First-principles data

Crystal; Space group; Functional; Remark; Volume per atom [Å³/atom]
La3YSn2; Ibam; r²SCAN; -; 33.5
CaMnOS; Cmc2₁; PET-OMat-S (machine-learned potential); not the ground state; 19.1
Ca₂ZnGe₂; C2/m; r²SCAN; -; 22.1
La₃AlSn₂; Pnma; r²SCAN; -; 31.3
Tl₃NbTe₄; I-43m; r2SCAN+rVV10; -; 35.6
Zr5Bi4; P63/mcm; r²SCAN; -; 23.9
TaWMoS₆; Cm; r2SCAN+D3(BJ); -; 18.2
ordered ZrReS₀.₅Te₃.₅; P3m1; r2SCAN+rVV10; -; 27.4